Sr3B2N4 (110) in Pm-3m by DFT (r2SCAN) -> surface IP 2.66 eV
Cu2CdGeSe3S (010) in Cm, terminated by CdGeSeS over CuSe, from the bulk band edges by DFT (r2SCAN) -> surface IP 5.25 eV
Ba2NH in R-3m, (0001) surface, ending in half a plane of H over Ba, from the bulk band edges by DFT (r2SCAN) -> surface IP 3.57 eV
PrMoO4Br (010) in P-1, terminated by O over Br, from the bulk band edges by hybrid DFT (HSE06) (remark: 4f levels left out) -> surface IP 7.80 eV
Ca2YSbO6 in R-3, (11-20) surface, ending in O over O and O, from the bulk band edges by hybrid DFT (HSE06) -> surface IP 7.06 eV
TiSi2C3 (11-20) in P3m1, thickness t = 7.8 Å by hybrid DFT (HSE06) -> surface IP 5.01 eV
mawsonite Cu6Fe2SnS8 (100), terminated by CuSnS2 over Cu2S2, from the bulk band edges by hybrid DFT (HSE06) -> surface IP 5.66 eV
AgMg2InSe4 in Cm, (110) surface, ending in Se over Mg, from the bulk band edges by r²SCAN+rVV10 -> surface IP 5.04 eV
CuTe2I in P21/c, (001) surface, ending in I over 2 Te, from the bulk band edges by r²SCAN+rVV10 -> surface IP 5.34 eV
Ag2O3 in Fdd2, (111) surface, ending in O over AgO, from the bulk band edges by hybrid DFT (HSE06) -> surface IP 7.91 eV
KMnF4 in P21/c, (010) surface, 3.8 Å film by BEEF-vdW -> surface IP 6.83 eV
Ge3O4 (010) in Pbam, thickness t = 12.5 Å by hybrid DFT (HSE06) -> surface IP 6.24 eV